DFT results

We ran DFT (r2SCAN) on an a-SiO2/largely crystalline HfO2 stack with a dipole layer of 50% Gd/50% Zr oxide (remark: a learned potential made the glass) and found that its Vt shift is -0.202 V, its added thickness is 2.659 Å and its excess energy per cation over the crystalline oxide is 0.105 eV.
We ran DFT (r2SCAN) on an a-SiO2/largely crystalline HfO2 stack with a dipole layer of 50% Lu/50% Nd oxide (remark: a learned potential made the glass) and found that its Vt shift is -0.295 V, its added thickness is 2.562 Å and its excess energy per cation over the crystalline oxide is -0.169 eV.
We ran DFT (r2SCAN) on amorphous SiO2/largely crystalline HfO2 with an oxide layer of 50% La and 50% Nb, at 10.9×10¹⁴ cations/cm² (remark: a learned potential made the glass; this method failed its lab check) and found that its Vt shift is -0.447 V, its added thickness is 4.671 Å and its excess energy per cation over the crystalline oxide is -0.347 eV.
We ran DFT (r2SCAN) on an a-SiO2/largely crystalline HfO2 stack with a dipole layer of 75% Al/25% Te oxide (remark: a learned potential made the glass) and found that its Vt shift is -0.056 V, its added thickness is 2.393 Å and its excess energy per cation over the crystalline oxide is 0.230 eV.